When CaPtSi [P21/c] is calculated with r2SCAN, the spectral reflectance R(λ) at 450 nm is 49 %, the spectral reflectance R(λ) at 550 nm is 50 %, the spectral reflectance R(λ) at 633 nm is 55 % and the spectral reflectance R(λ) at 650 nm is 55 %.
When Pd5ZnSi [No. 123] is calculated with r2SCAN, the spectral reflectance R(λ) at 450 nm is 59 %, the spectral reflectance R(λ) at 550 nm is 56 %, the spectral reflectance R(λ) at 633 nm is 58 % and the spectral reflectance R(λ) at 650 nm is 59 %.
We ran r2SCAN on ordered CaNi2As1.5P0.5 [No. 115] and found that its spectral reflectance R(λ) at 450 nm is 31 %, its spectral reflectance R(λ) at 550 nm is 44 %, its spectral reflectance R(λ) at 633 nm is 56 % and its spectral reflectance R(λ) at 650 nm is 58 %.
We ran r2SCAN on YCr2Si2C [No. 123] and found that its spectral reflectance R(λ) at 450 nm is 46 %, its spectral reflectance R(λ) at 550 nm is 48 %, its spectral reflectance R(λ) at 633 nm is 44 % and its spectral reflectance R(λ) at 650 nm is 46 %.
When LaPd2Al3 [No. 63] is calculated with r2SCAN, the spectral reflectance R(λ) at 450 nm is 48 %, the spectral reflectance R(λ) at 550 nm is 55 %, the spectral reflectance R(λ) at 633 nm is 54 % and the spectral reflectance R(λ) at 650 nm is 53 %.
When Sr2Ca6Au [No. 225] is calculated with r2SCAN, the spectral reflectance R(λ) at 450 nm is 59 %, the spectral reflectance R(λ) at 550 nm is 70 %, the spectral reflectance R(λ) at 633 nm is 71 % and the spectral reflectance R(λ) at 650 nm is 71 %.
We ran r2SCAN on Tm4Ni13C4 [Cmmm] and found that its spectral reflectance R(λ) at 450 nm is 48 %, its spectral reflectance R(λ) at 550 nm is 52 %, its spectral reflectance R(λ) at 633 nm is 54 % and its spectral reflectance R(λ) at 650 nm is 54 %.
We ran r2SCAN on Hf4S [No. 13] and found that its spectral reflectance R(λ) at 450 nm is 49 %, its spectral reflectance R(λ) at 550 nm is 54 %, its spectral reflectance R(λ) at 633 nm is 54 % and its spectral reflectance R(λ) at 650 nm is 54 %.
We ran r²SCAN+rVV10 on Ba3Ag2P4 [C2/m] and found that its spectral reflectance R(λ) at 450 nm is 36 %, its spectral reflectance R(λ) at 550 nm is 35 %, its spectral reflectance R(λ) at 633 nm is 32 % and its spectral reflectance R(λ) at 650 nm is 32 %.
We ran r2SCAN on Pd8AuAl2 [No. 71] and found that its spectral reflectance R(λ) at 450 nm is 58 %, its spectral reflectance R(λ) at 550 nm is 61 %, its spectral reflectance R(λ) at 633 nm is 63 % and its spectral reflectance R(λ) at 650 nm is 63 %.
When Y3Sb2Se [Immm] is calculated with r²SCAN+rVV10, the spectral reflectance R(λ) at 450 nm is 35 %, the spectral reflectance R(λ) at 550 nm is 34 %, the spectral reflectance R(λ) at 633 nm is 30 % and the spectral reflectance R(λ) at 650 nm is 30 %.
When Sr2CaZn3Sn4 [P-4m2] is calculated with r2SCAN, the spectral reflectance R(λ) at 450 nm is 55 %, the spectral reflectance R(λ) at 550 nm is 49 %, the spectral reflectance R(λ) at 633 nm is 54 % and the spectral reflectance R(λ) at 650 nm is 55 %.
We ran r2SCAN on LuNiH4 [No. 63] and found that its spectral reflectance R(λ) at 450 nm is 30 %, its spectral reflectance R(λ) at 550 nm is 28 %, its spectral reflectance R(λ) at 633 nm is 27 % and its spectral reflectance R(λ) at 650 nm is 29 %.
We ran r2SCAN on Mg8Ir2Pt [No. 71] and found that its spectral reflectance R(λ) at 450 nm is 55 %, its spectral reflectance R(λ) at 550 nm is 60 %, its spectral reflectance R(λ) at 633 nm is 64 % and its spectral reflectance R(λ) at 650 nm is 65 %.
When Sc4RuAl [C2/c] is calculated with r2SCAN, the spectral reflectance R(λ) at 450 nm is 44 %, the spectral reflectance R(λ) at 550 nm is 46 %, the spectral reflectance R(λ) at 633 nm is 51 % and the spectral reflectance R(λ) at 650 nm is 53 %.
When YNiGe3 [I4mm] is calculated with r2SCAN, the spectral reflectance R(λ) at 450 nm is 59 %, the spectral reflectance R(λ) at 550 nm is 60 %, the spectral reflectance R(λ) at 633 nm is 62 % and the spectral reflectance R(λ) at 650 nm is 63 %.
We ran r2SCAN on MoNiB [Pnma] and found that its spectral reflectance R(λ) at 450 nm is 55 %, its spectral reflectance R(λ) at 550 nm is 58 %, its spectral reflectance R(λ) at 633 nm is 57 % and its spectral reflectance R(λ) at 650 nm is 57 %.
When MgRhZn4 [No. 51] is calculated with r2SCAN, the spectral reflectance R(λ) at 450 nm is 56 %, the spectral reflectance R(λ) at 550 nm is 56 %, the spectral reflectance R(λ) at 633 nm is 62 % and the spectral reflectance R(λ) at 650 nm is 64 %.
We ran r2SCAN on Mg2Ru2Ga [No. 127] and found that its spectral reflectance R(λ) at 450 nm is 44 %, its spectral reflectance R(λ) at 550 nm is 57 %, its spectral reflectance R(λ) at 633 nm is 61 % and its spectral reflectance R(λ) at 650 nm is 62 %.
When LaRhAsF [P4/nmm] is calculated with r2SCAN, the spectral reflectance R(λ) at 450 nm is 50 %, the spectral reflectance R(λ) at 550 nm is 42 %, the spectral reflectance R(λ) at 633 nm is 45 % and the spectral reflectance R(λ) at 650 nm is 45 %.
We ran r²SCAN+rVV10 on PtAu2In2Bi2 [C2/m] and found that its spectral reflectance R(λ) at 450 nm is 67 %, its spectral reflectance R(λ) at 550 nm is 70 %, its spectral reflectance R(λ) at 633 nm is 69 % and its spectral reflectance R(λ) at 650 nm is 69 %.
We ran r2SCAN on CuAg8 [No. 12] and found that its spectral reflectance R(λ) at 450 nm is 76 %, its spectral reflectance R(λ) at 550 nm is 91 %, its spectral reflectance R(λ) at 633 nm is 96 % and its spectral reflectance R(λ) at 650 nm is 97 %.
When Ti6TaMo2 [No. 12] is calculated with r2SCAN, the spectral reflectance R(λ) at 450 nm is 51 %, the spectral reflectance R(λ) at 550 nm is 53 %, the spectral reflectance R(λ) at 633 nm is 57 % and the spectral reflectance R(λ) at 650 nm is 57 %.
We ran r2SCAN on Ca2YMg2 [No. 65] and found that its spectral reflectance R(λ) at 450 nm is 46 %, its spectral reflectance R(λ) at 550 nm is 56 %, its spectral reflectance R(λ) at 633 nm is 63 % and its spectral reflectance R(λ) at 650 nm is 64 %.
When Sc3Al [No. 71] is calculated with r2SCAN, the spectral reflectance R(λ) at 450 nm is 50 %, the spectral reflectance R(λ) at 550 nm is 57 %, the spectral reflectance R(λ) at 633 nm is 53 % and the spectral reflectance R(λ) at 650 nm is 52 %.
We ran r2SCAN on Zr2Zn3Al [Pmm2] and found that its spectral reflectance R(λ) at 450 nm is 41 %, its spectral reflectance R(λ) at 550 nm is 48 %, its spectral reflectance R(λ) at 633 nm is 49 % and its spectral reflectance R(λ) at 650 nm is 50 %.
We ran r2SCAN on Pd5AgBi2 [No. 139] and found that its spectral reflectance R(λ) at 450 nm is 58 %, its spectral reflectance R(λ) at 550 nm is 61 %, its spectral reflectance R(λ) at 633 nm is 62 % and its spectral reflectance R(λ) at 650 nm is 62 %.
When Rh6IrCu [No. 12] is calculated with r2SCAN, the spectral reflectance R(λ) at 450 nm is 76 %, the spectral reflectance R(λ) at 550 nm is 80 %, the spectral reflectance R(λ) at 633 nm is 82 % and the spectral reflectance R(λ) at 650 nm is 82 %.
We ran r²SCAN+rVV10 on SrZrTe4 [No. 63] and found that its spectral reflectance R(λ) at 450 nm is 38 %, its spectral reflectance R(λ) at 550 nm is 41 %, its spectral reflectance R(λ) at 633 nm is 36 % and its spectral reflectance R(λ) at 650 nm is 38 %.
We ran r2SCAN on LuB2C [No. 55] and found that its spectral reflectance R(λ) at 450 nm is 29 %, its spectral reflectance R(λ) at 550 nm is 35 %, its spectral reflectance R(λ) at 633 nm is 44 % and its spectral reflectance R(λ) at 650 nm is 46 %.
When Ca4SiP [I41/amd] is calculated with r2SCAN, the spectral reflectance R(λ) at 450 nm is 32 %, the spectral reflectance R(λ) at 550 nm is 27 %, the spectral reflectance R(λ) at 633 nm is 25 % and the spectral reflectance R(λ) at 650 nm is 25 %.
When RhPd2PtSn2 [Pmc21] is calculated with r2SCAN, the spectral reflectance R(λ) at 450 nm is 49 %, the spectral reflectance R(λ) at 550 nm is 54 %, the spectral reflectance R(λ) at 633 nm is 59 % and the spectral reflectance R(λ) at 650 nm is 59 %.